First-principles data

## L12 Pd₃Sn (space group Pm-3m, No. 221)
r2SCAN with spin–orbit coupling results
remark: The undoped crystal's own electrons and holes change the coefficient by 10 μV/K or more up to 10²¹ per cm³ at 300 K, up to 10²¹ at 600 K and up to 10²¹ at 900 K, and the second set's often at heavier doping and lower temperature too. Those values hang on the overlap, and on giving electrons and holes the same relaxation time
intrinsic conductivity normalised by the relaxation time τ at 300 K: 94 ×10¹⁸ per Ω m s
intrinsic conductivity normalised by the relaxation time τ at 600 K: 90 ×10¹⁸ per Ω m s
intrinsic conductivity normalised by the relaxation time τ at 900 K: 91 ×10¹⁸ per Ω m s

## Ni₂In₅Au₃Ag₂ (space group Imm2, No. 44)
r²SCAN results
atomic volume: 18 Å³/atom

## AlSb (space group P4₂/mnm, No. 136)
r2SCAN+rVV10 results
effective mass of electrons: 0.24 mₑ
expt.: AlSb (zincblende, F-43m): electron mass = 0.39 m_e

## La3RhPd2InSn2 (space group Amm2)
r²SCAN results
formation enthalpy: -0.9 eV atom⁻¹

## YOF (space group Pnma, No. 62)
r²SCAN results
rms vibrational amplitude of yttrium along a single axis at T = 0 K: 0.034 angstrom
rms vibrational amplitude of oxygen along a single axis at T = 0 K: 0.054 angstrom
rms vibrational amplitude of fluorine along a single axis at T = 0 K: 0.058 angstrom

## monoclinic HfO₂ (space group P2₁/c, No. 14), nearest-neighbor C_O–Ca_Hf pair
r²SCAN results
metastable (+3/+2) thermodynamic transition level above the valence band edge: 0.98 eV
metastable (-1/-2) thermodynamic transition level above the valence band edge: 3.01 eV
metastable (-2/-3) thermodynamic transition level above the valence band edge: 2.80 eV

## CaAlSn₅ (space group P4/mmm, No. 123)
r²SCAN results
magnetic moment: 0.0 Bohr magnetons per atom

## ordered K₁.₅Li₀.₅PuO₃ (space group C2/m, No. 12)
r²SCAN results
energy above hull (E_hull): 38 meV atom⁻¹
energy of cohesion: 4.88 eV atom⁻¹
density ρ: 6.16 g/cm^3
ΔEf with SOC: -2.593 eV atom⁻¹

## Sr2Ag4AlSn3 (space group P-4m2)
r²SCAN results
electric field gradient Vzz at Sr: 2.26 ×10²¹ V/m²
Sr quadrupolar asymmetry parameter ηQ: 0.48
magnitude of CQ(Sr): 16.6 MHz
highest-frequency Sr NQR line: 2.72 MHz
electric field gradient Vzz at Al: -1.63 ×10²¹ V/m²
Al quadrupolar asymmetry parameter ηQ: 0.00

## CaScIrO₆ (space group P-31c, No. 163)
r²SCAN results
maximum ρλ over the transport axes: 70.2 ×10⁻¹⁶ Ω m²
transport spin polarisation: 100 %

## Ti4VH10 (space group I4/m)
r²SCAN results
electric field gradient Vzz at Ti: -0.57 ×10²¹ V/m²
Ti quadrupolar asymmetry parameter ηQ: 0.86
magnitude of CQ(Ti): 3.38 MHz
highest-frequency Ti NQR line: 0.665 MHz
electric field gradient Vzz at V: 0.84 ×10²¹ V/m²
V quadrupolar asymmetry parameter ηQ: 0.00

## LiCe₂GaS₅ (space group Cmc2₁, No. 36)
r²SCAN results
calculated bandgap: 0.4 eV

## SrPdPtGe2 (space group P4/nmm)
r²SCAN results
magnitude of CQ(Pd): 96.9 MHz
highest-frequency Pd NQR line: 29.1 MHz

## Sr₂CdPuO₆ (space group P2₁/c, No. 14)
r²SCAN results
energy above hull (E_hull): 10 meV atom⁻¹
energy of cohesion: 5.19 eV atom⁻¹
density ρ: 7.07 g/cm^3
ΔEf with SOC: -2.754 eV atom⁻¹

## BaTa₂As₂O₁₁ (space group R-3m, No. 166)
HSE06 results
lowest q = 0 optical phonon frequency ν_opt (minus sign if imaginary): -64.25 cm^-1

## La2VIr3P4 (space group P-4m2)
r²SCAN results
magnitude of CQ(V): 1.52 MHz
highest-frequency V NQR line: 0.326 MHz